With r2SCAN, we obtain for the (101) facet of velikite (Cu2HgSnS4) (S-terminated, with Cu beneath) a vacuum work function of 6.12 eV.
Calculations on the (121) surface of CrAu4 (space group I4/m) (ending in CrAu4 over CrAu4) with r2SCAN yield a vacuum work function of 4.96 eV.
With r2SCAN, we obtain for the (100) surface of Ru2MnAl (space group Fm-3m) (ending in 2 Ru over MnAl) a vacuum work function of 4.01 eV.
With r2SCAN, we obtain for the (100) surface of Ni3Pt5 (space group P4/mmm) (ending in half a plane of Ni2Pt2 over NiPt3) a vacuum work function of 5.09 eV.
With r2SCAN, we obtain for the (110) surface of ScCo (space group Pm-3m) (6.5 Å film) a vacuum work function of 3.96 eV.
Calculations on the (11-20) surface of VPdS2 (space group P-6m2) (9.2 Å film) with PBEsol yield a vacuum work function of 4.63 eV.
With r2SCAN, we obtain for cubic CmPt2(311) surface (space group Fd-3m, cubic) (Cm-terminated, with 3 Pt beneath) a vacuum work function of 3.76 eV.
With r2SCAN, we obtain for orthorhombic SrIrIn6(001) surface (space group Pmma, orthorhombic) (Sr-terminated, with 2 In beneath) a vacuum work function of 3.16 eV.
With r2SCAN, we obtain for orthorhombic CdIn2Pb3(100) surface (space group Cmmm, orthorhombic) a vacuum work function of 4.07 eV.
With LDA, we obtain for a two-dimensional crystal of rhombohedral Sb3Se4 (space group R-3m, rhombohedral) (2 monolayers) a vacuum work function of 4.67 eV.
Calculations on tetragonal BaSc4Ir3Cu(001) surface (space group P4/nmm, tetragonal) with r2SCAN yield a vacuum work function of 2.31 eV.
Calculations on orthorhombic HoCd3Pb(100) surface (space group Imma, orthorhombic) with r2SCAN yield a vacuum work function of 3.75 eV.